DFT results

orthorhombic CoPd₂Te₂ (Ibam) by r2SCAN meta-GGA → unit cell volume (Z = 4) 367.0 Å³
cubic Zn₂Si (Fm3̄m) by BEEF-vdW → unit cell volume 210.2 Å³, number of atoms in the cell 12, volume per atom 17.52 Å³
orthorhombic MoZrS₄ (Cmmm) by PET-OMAD-S (machine-learned potential) → unit cell volume 242.2 Å³, number of formula units Z 2
cubic bismuth monosulfide (Fm3̄m) by DFT (PBEsol) → unit cell volume (Z = 4) 201.1 Å³
hexagonal CsNaCrO₄ (P6₃) by r²SCAN+rVV10 → unit cell volume 271.5 Å³, number of atoms in the cell 14
SrBi2NiSe5 (P-1) by r2SCAN meta-GGA → unit cell volume 1057 Å³, number of formula units Z 4
monoclinic Ni₂RhCu₅ (C2/m) by r2SCAN meta-GGA → unit cell volume (Z = 2) 184.6 Å³, volume per atom 11.54 Å³
monoclinic dipotassium monoxide (C2/m) by r2SCAN meta-GGA → unit cell volume 889.6 Å³, number of formula units Z 12
monoclinic GaSeS (P2₁/c) by rev-vdW-DF2 → unit cell volume (12 atoms) 285.7 Å³
tetragonal ordered K₀.₅Na₀.₅ZnP (P4mm) by DFT-LDA → unit cell volume (6 atoms) 117.6 Å³, volume per atom 19.59 Å³
Mg2SO (Cmmm) by MACE-MPA-0 (machine-learned potential) → unit cell volume (16 atoms) 287.8 Å³
orthorhombic Nd₂CoC (Immm) by r2SCAN meta-GGA → unit cell volume (Z = 2) 183.8 Å³, volume per atom 22.97 Å³
W2CoB2 (Immm) by PET-OMAD-S (machine-learned potential) → unit cell volume (Z = 2) 100.9 Å³
trigonal LiAg₂Cl₃ (P3̄m1) by r2SCAN meta-GGA → unit cell volume 119.7 Å³, number of formula units Z 1
triclinic sodium metaniobate (P1̄) by r2SCAN meta-GGA → unit cell volume (Z = 4) 303.4 Å³
monoclinic W₄Te₇Se (Cm) by rev-vdW-DF2 → unit cell volume 597.3 Å³, number of formula units Z 2